Calculated properties

With DFT-r2SCAN, we obtain for V5CrMn4 [P4/mmm] (remark: metallic, and in good metals electrons carry most of the heat) a B/G ratio of 1.14, a longitudinal sound velocity of 5.60 km/s, a shear-wave speed c<sub>s</sub> of 3.56 km/s, an average elastic wave velocity v<sub>m</sub> of 3.92 km/s, a θ<sub>D</sub> of 496 K and a lower limit of lattice thermal conductivity of 1.3 W/(m·K). Calculations on Ba<sub>2</sub>SrRhO<sub>6</sub> [C2/m] with DFT-r2SCAN yield a B/G ratio of 4.18, a longitudinal sound velocity of 4.91 km/s, a shear-wave speed c<sub>s</sub> of 2.09 km/s, an average elastic wave velocity v<sub>m</sub> of 2.36 km/s, a θ<sub>D</sub> of 282 K and a lower limit of lattice thermal conductivity of 0.81 W/(m·K). Calculations on Y<sub>3</sub>CBi [Cmmm] with DFT-r2SCAN (remark: metallic, and in good metals electrons carry most of the heat) yield a B/G ratio of 1.54, a longitudinal sound velocity of 4.45 km/s, a shear-wave speed c<sub>s</sub> of 2.63 km/s, an average elastic wave velocity v<sub>m</sub> of 2.91 km/s, a θ<sub>D</sub> of 299 K and a lower limit of lattice thermal conductivity of 0.64 W/(m·K). Calculations on BaSr<sub>2</sub>PtO<sub>6</sub> [P2<sub>1</sub>/c] with DFT-r2SCAN yield a B/G ratio of 2.82, a longitudinal sound velocity of 4.66 km/s, a shear-wave speed c<sub>s</sub> of 2.29 km/s, an average elastic wave velocity v<sub>m</sub> of 2.57 km/s, a θ<sub>D</sub> of 306 K and a lower limit of lattice thermal conductivity of 0.82 W/(m·K).